DFT-LDA predicts that FeZn2 (I4/mmm, #139) has a net moment of 2.39 μB/formula unit. HSEsol gives Bi2TiO5 (Cmc2_1, #36) a net moment of 0.00 μB/formula unit. optB86b-vdW gives Na2TiP2 (Ibam, #72) a net moment of 0.00 μB/formula unit. GGA-PBEsol gives AuCoP (F-43m, #216) (remark: another spin order may be lower) a net moment of 1.15 μB/formula unit. r²SCAN gives CaPt2Be2 (I4/mmm, #139) a net moment of 0.00 μB/formula unit. r²SCAN predicts that Fe4As3P2S3 (P1, #1) has a net moment of 0.00 μB/formula unit. r²SCAN+U predicts that Ba6Cr5SiO16 (Pmn2_1, #31) has a net moment of 0.00 μB/formula unit. r²SCAN gives rhodium oxyhydroxide (Pmn2_1, #31) a net moment of 0.00 μB/formula unit. r²SCAN gives Pb3TiO5 (Pmmn, #59) a net moment of 0.00 μB/formula unit. r²SCAN gives Zr2Si3Se (Cmcm, #63) a net moment of 0.00 μB/formula unit. r²SCAN+U gives HfTaVO6 (P4_2nm, #102) a net moment of 0.00 μB/formula unit. r²SCAN+rVV10 gives rock-salt strontium oxide (Fm-3m, #225) a net moment of 0.00 μB/formula unit. GGA-PBEsol predicts that PuPt3 (P4/mmm, #123) (remark: not the ground state) has a net moment of 0.00 μB/formula unit. r²SCAN+rVV10 gives CdGa2O2 (P2_1/c, #14) a net moment of 0.00 μB/formula unit. r²SCAN gives Ca3Au3In (Cmcm, #63) a net moment of 0.00 μB/formula unit. r²SCAN+rVV10 predicts that MnZnSe2 (P-4m2, #115) (remark: not the ground state) has a net moment of 5.0 μB/formula unit. GGA-PBE predicts that IrCo2Ni (P-6m2) (remark: another spin order may be lower) has a net moment of 4.64 μB/formula unit. r²SCAN predicts that cobalt niobate (P4_2/mnm, #136) has a net moment of 0.00 μB/formula unit. r²SCAN gives Ru2ZnSi2 (I4/mmm, #139) a net moment of 0.00 μB/formula unit. r²SCAN predicts that AcPdIrO6 (P-31c, #163) has a net moment of 0.00 μB/formula unit. r²SCAN+U predicts that NiFe2O4 (Ima2) has a net moment of 0.00 μB/formula unit. r²SCAN predicts that ThHfN2Te (Pmmm, #47) has a net moment of 0.00 μB/formula unit. r²SCAN+U predicts that TiVF6 (R-3, #148) has a net moment of 3.00 μB/formula unit. GGA-PBE predicts that LaRhB (P6_3/mmc, #194) has a net moment of 0.00 μB/formula unit. r²SCAN predicts that Ni2HfRe3O12 (Cmmm, #65) has a net moment of 1.00 μB/formula unit. r²SCANh gives Mg7HgCd16S24 (Pm, #6) a net moment of 0.00 μB/formula unit. r²SCAN+rVV10 gives Ti3Ta2Tc3 (P4mm, #99) a net moment of 0.00 μB/formula unit. GGA-PBEsol predicts that Ti3P (Cmcm, #63) has a net moment of 0.00 μB/formula unit. GGA-PBE gives Pb2TiVSe6 (Pmm2, #25) (remark: another spin order may be lower) a net moment of 1.07 μB/formula unit. r²SCAN predicts that potassium tetrachloroiodate (I4/mcm, #140) has a net moment of 0.00 μB/formula unit. optB88-vdW predicts that Mn4SeTe3 (P4mm) (remark: not the ground state) has a net moment of 6.00 μB/formula unit. r²SCAN+U+rVV10 predicts that Mo2OBr4 (C2/m, #12) has a net moment of 0.00 μB/formula unit.